- Pt₄HfCa₂Ge₃ [P4̄m2]: r2SCAN meta-GGA C11 154 GPa, C12 75.7 GPa, C13 117 GPa, C33 211 GPa, C44 42.0 GPa, C66 20.8 GPa
- Zr₂SrBaO₆ [P4/mmm]: r2SCAN meta-GGA C11 329 GPa, C12 83.6 GPa, C13 81.6 GPa, C33 329 GPa, C44 82.6 GPa, C66 85.8 GPa
- AlScLa₂S₆ [P2₁/c]: r2SCAN meta-GGA C44 54.5 GPa, C55 39.0 GPa, C66 39.3 GPa, C15 3.1 GPa, C25 1.9 GPa, C35 -6.3 GPa
- AlGa₂V₆ [P1̄]: r2SCAN meta-GGA C44 86.2 GPa, C55 83.7 GPa, C66 62.3 GPa, C14 6.1 GPa, C15 -9.0 GPa, C16 -1.5 GPa
- SnSO4 [P-1]: r2SCAN+rVV10 C45 3.7 GPa, C46 4.5 GPa, C56 6.5 GPa
- In₄MgGeSe₈ [R3m]: r2SCAN+rVV10 C11 95.7 GPa, C12 49.2 GPa, C13 41.1 GPa, C33 81.0 GPa, C44 14.4 GPa, C14 10.1 GPa
- HgCuAgSiSe₄ [I4̄]: r2SCAN meta-GGA C11 78.8 GPa, C12 52.5 GPa, C13 52.0 GPa, C33 70.9 GPa, C44 25.5 GPa, C66 26.9 GPa
- BaZn3Ge2 [C2/m]: r2SCAN meta-GGA C44 22.1 GPa, C55 31.7 GPa, C66 15.9 GPa, C15 -12.9 GPa, C25 2.0 GPa, C35 9.3 GPa
- FeB₂ [P6₃/mmc]: r2SCAN meta-GGA C11 426 GPa, C12 199 GPa, C13 92.8 GPa, C33 786 GPa, C44 253 GPa
- Mo₃U₂Si₄ [P2₁/c]: r2SCAN meta-GGA C46 0.5 GPa
- Cu₃Ca₂ [Cmce]: r2SCAN meta-GGA C11 83.2 GPa, C12 39.0 GPa, C13 52.1 GPa, C22 77.7 GPa, C23 42.6 GPa, C33 91.2 GPa
- NpS₃ [P2₁/m]: r2SCAN+rVV10 C11 86.1 GPa, C12 23.6 GPa, C13 15.1 GPa, C22 104 GPa, C23 25.3 GPa, C33 38.2 GPa
- NiCoTe2 [Ibam]: r2SCAN+rVV10 C11 83.5 GPa, C12 20.2 GPa, C13 23.5 GPa, C22 44.3 GPa, C23 18.0 GPa, C33 89.6 GPa
- InS [C2/m]: r2SCAN+rVV10 C46 -4.7 GPa
- Ca₂SrSi₆ [C2/m]: r2SCAN meta-GGA C46 -7.2 GPa
- CsBa2Br5 [P21/c]: r2SCAN+rVV10 C11 37.2 GPa, C12 18.7 GPa, C13 15.2 GPa, C22 34.6 GPa, C23 11.1 GPa, C33 25.6 GPa